Calculated properties

LiRhO2 (Fd-3m) was studied in r2SCAN meta-GGA, where its closest Rh–O contact distance equals 2.06 angstrom and its closest Li–O contact distance equals 2.18 angstrom.